First-principles data

Formula & Space group & Theory & Result \\
\hline
silver palladium platinum oxide (AgPdPt2O6) & Cmmm & r2SCAN & number of 2p electrons per oxygen atom in filled states 4.9; normalized first moment of the occupied O 2p projected density of states about EF -4.53 eV \\
sodium lithium copper oxide (Na2LiCuO2) & P42/mnm & r2SCAN & number of 3d electrons per copper atom in filled states 9.5; occupied Cu 3d band centre relative to the VBM -1.48 eV; number of 2p electrons per oxygen atom in filled states 5.3; occupied O 2p band centre relative to the VBM -2.55 eV \\
La4GeBiS2 & P2/m & r²SCAN+rVV10 & number of 5d electrons per lanthanum atom in filled states 2.0; number of 4f electrons per lanthanum atom in filled states 0.2; normalized first moment of the occupied La 4f projected density of states about EF -1.92 eV; number of 4s electrons per germanium atom in filled states 1.4; normalized first moment of the occupied Ge 4s projected density of states about EF -7.51 eV; number of 4p electrons per germanium atom in filled states 3.0 \\
AgGaSeS & Cc & r2SCAN & number of 4d electrons per silver atom in filled states 9.8; occupied Ag 4d band centre relative to the VBM -3.08 eV; number of 4s electrons per gallium atom in filled states 1.0; occupied Ga 4s band centre relative to the VBM -7.81 eV; number of 4p electrons per gallium atom in filled states 1.7; number of 4p electrons per selenium atom in filled states 4.6 \\
calcium silver germanide (CaAg6Ge2) & P4/mmm & r2SCAN & number of 4d electrons per silver atom in filled states 9.8; normalized first moment of the occupied Ag 4d projected density of states about EF -4.91 eV; number of 4s electrons per germanium atom in filled states 1.6; normalized first moment of the occupied Ge 4s projected density of states about EF -8.82 eV; number of 4p electrons per germanium atom in filled states 3.5; normalized first moment of the occupied Ge 4p projected density of states about EF -2.98 eV \\
CrFeCoSi & F-43m & r2SCAN & number of 3p electrons per silicon atom in filled states 3.1; normalized first moment of the occupied Si 3p projected density of states about EF -4.79 eV \\
hafnium manganese nitride (Hf4MnN2) & Cmcm & r2SCAN & number of 5d electrons per hafnium atom in filled states 2.8; normalized first moment of the occupied Hf 5d projected density of states about EF -2.59 eV; number of 3d electrons per manganese atom in filled states 5.7; normalized first moment of the occupied Mn 3d projected density of states about EF -2.14 eV; number of 2p electrons per nitrogen atom in filled states 4.1; normalized first moment of the occupied N 2p projected density of states about EF -5.13 eV \\
BaPdO(AsO4) & C2/c & r2SCAN & number of 4p electrons per arsenic atom in filled states 1.2; occupied As 4p band centre relative to the VBM -4.81 eV; number of 2p electrons per oxygen atom in filled states 5.0; occupied O 2p band centre relative to the VBM -2.81 eV \\